Simulation summary

SG4 predicts that N3P5Sn4 (R3) (remark: doubtful: it includes the strain energy of another functional's geometry) has an E_mix (ref. SnN2 and SnP2, both Pa-3) of 56.37 meV atom⁻¹.